First-principles data

- cubic cadmium(II) selenide in F-43m, cubic, In substitutional on Cd: HSE06 (remark: further charges may be stable) (0/+1) CTL above the VBM 1.51 eV, (0/+1) CTL below the CBM 0.01 eV
- Mn3Ni2MgO8 in P2/m, monoclinic: r2SCAN+U average volume per atom 10.6 Å³ per atom
- Al5Ca3Ba2Si5 in P-6m2, hexagonal: r2SCAN Al–Si nearest-neighbor distance 2.45 Å, Ca–Al nearest-neighbor distance 3.12 Å, Ba–Si nearest-neighbor distance 3.45 Å
- Sc9C2Bi3 in P-3m1, trigonal: r2SCAN formation energy per atom -0.65 eV atom⁻¹
- ScSbSe2 in P21/m: r2SCAN+rVV10 ρ 5.13 g/cm³, E_compound − E_competing phases 33 meV per atom, cohesion energy 4.37 eV atom⁻¹
- Bi2Pd4Zr3Sb2 in I-42m, tetragonal: HSE06 + SOC 300 K thermoelectric power (TEP) without doping -283 μV K⁻¹, 600 K thermoelectric power (TEP) without doping -104 μV K⁻¹, 900 K thermoelectric power (TEP) without doping -77 μV K⁻¹
- Rb4TeSe in P4/mmm: r2SCAN+rVV10 average partial charge on rubidium by Bader partitioning 0.76 e, average partial charge on tellurium by Bader partitioning -1.50 e, average partial charge on selenium by Bader partitioning -1.54 e
- Ag2MgSnS4 in P-42m, F on S's site: r2SCAN with HSE06 band edges (remark: further charges may be stable) (-1/+1) CTL above the VBM 1.05 eV, (-1/+1) CTL below the CBM 0.54 eV
- ScNi2Si3 in I4/mmm: r2SCAN average volume per atom 14.1 Å³ per atom
- Y6PdAl in I4/mmm: r2SCAN per-atom electron population of the occupied Y(4d) states 2.0, band center ε_4d − EF of occupied Y states -1.24 eV, per-atom electron population of the occupied Pd(4d) states 9.3, band center ε_4d − EF of occupied Pd states -3.17 eV, per-atom electron population of the occupied Al(3p) states 2.4, band center ε_3p − EF of occupied Al states -1.92 eV
- Au3BaSi2 in C2/m, monoclinic: r2SCAN average QTAIM atomic volume of Ba 26.6 Å3, average QTAIM atomic volume of Au 26.9 Å3, average QTAIM atomic volume of Si 13.9 Å3
- SrGeRuO5 in C2/c, monoclinic: r2SCAN E above hull 18 meV per atom, cohesion energy 5.28 eV atom⁻¹, ρ 5.52 g/cm³